First-principles data

Compound & Space group & Method & Remark & Result \\
\hline
SrCaAgBi & F-43m & r²SCAN & - & unit cell volume (Z = 4) 482.4 Å³ \\
Na3LaSb2 & No. 11 & r²SCAN+rVV10 & - & unit cell volume 359.2 Å³; number of formula units Z 2 \\
CdZnTe2 & I-42d & LDA & - & unit cell volume 484.1 Å³; number of formula units Z 4 \\
K6MnS4 & P63mc & r²SCAN+rVV10 & - & conventional cell volume (22 atoms) 632.7 Å³ \\
CuIn & No. 221 & PET-OMAD-S (machine-learned potential) & - & volume of the conventional unit cell (2 atoms) 33.31 Å³ \\
GeOS & No. 148 & r²SCAN & - & volume of the conventional unit cell (hexagonal axes, Z = 18) 1103 Å³ \\
Ta2ZrC3 & No. 129 & BEEF-vdW & - & unit cell volume 141.4 Å³; number of atoms in the cell 12 \\
VW2 & I4/mmm & r²SCAN & - & unit cell volume (6 atoms) 89.58 Å³ \\
Ni37Os2O40 & P-1 & r²SCAN+U & - & unit-cell volume (Z = 1) 737.9 Å³; volume per atom 9.340 Å³ \\
TiSi2C3 & P3m1 & GGA-PBEsol & - & conventional cell volume 67.28 Å³; number of formula units Z 1; volume per atom 11.21 Å³ \\
GeSiO4 & Cmmm & LDA & - & unit cell volume 100.1 Å³; number of formula units Z 2 \\
iseite (Mn2Mo3O8) & - & r²SCAN+U & - & unit-cell volume 300.0 Å³; number of atoms in the cell 26 \\
SiAs4Se8 & No. 1 & r²SCAN+rVV10 & - & conventional cell volume (13 atoms) 340.6 Å³ \\
Cr6AlSi & P4/mmm & PET-OMat-S (machine-learned potential) & - & unit cell volume (8 atoms) 99.76 Å³; volume per atom 12.47 Å³ \\
LiGa2Ge & P4/mmm & MS-B86bl & - & unit cell volume 66.41 Å³; number of formula units Z 1 \\
Cd2Mn5Fe2S10 & No. 2 & r²SCAN+rVV10 & - & unit cell volume (Z = 1) 339.2 Å³; volume per atom 17.85 Å³ \\
Hf2Ni2Ga & No. 127 & r²SCAN & - & unit cell volume (Z = 2) 156.5 Å³ \\
CdGeO3 & R-3c & PBEsol+D3 & - & unit cell volume (hexagonal axes, 30 atoms) 309.7 Å³ \\
GaAs3O9 & Cc & r²SCAN & - & cell volume V 694.2 Å³; number of atoms in the cell 52 \\
W5O12 & No. 198 & HSE & - & unit cell volume 1291 Å³; number of atoms in the cell 68 \\
MgZn2Cl6 & No. 12 & r²SCAN+rVV10 & - & unit cell volume (18 atoms) 384.0 Å³ \\
Pb2OPo & No. 129 & PET-MAD-S 1.6 (machine-learned potential) & - & cell volume V 229.2 Å³; number of atoms in the cell 8; volume per atom 28.65 Å³ \\
HfNb2Pt & P42/mmc & LDA & - & cell volume 138.6 Å³; number of formula units Z 2; volume per atom 17.33 Å³ \\
Ga4P2AsSb & No. 25 & PET-MAD-S 1.6 (machine-learned potential) & - & unit cell volume (8 atoms) 182.8 Å³ \\
WPd7 & No. 225 & GGA-PBEsol & - & volume of the conventional unit cell (32 atoms) 467.2 Å³ \\
Y5ScRh3Pd3 & No. 44 & GGA-PBEsol & - & unit cell volume (Z = 2) 468.1 Å³ \\
Na2PaIrO6 & No. 12 & r²SCAN & - & cell volume V 258.0 Å³; number of formula units Z 2 \\
GaRuO4 & Cmmm & r²SCAN & - & cell volume 125.0 Å³; number of atoms in the cell 12 \\
Zn2STe & Cm & GGA-PBEsol & - & cell volume (32 atoms) 747.5 Å³; volume per atom 23.36 Å³ \\
NbAu5 & P2/m & HSE & - & unit cell volume (6 atoms) 105.5 Å³ \\
CoAgInSe3 & No. 8 & GGA-PBEsol & not the ground state & cell volume V (12 atoms) 289.5 Å³; volume per atom 24.12 Å³ \\
Tl6Cd2Br3Cl7 & No. 8 & r²SCAN+rVV10 & - & unit cell volume 1059 Å³; number of formula units Z 2 \\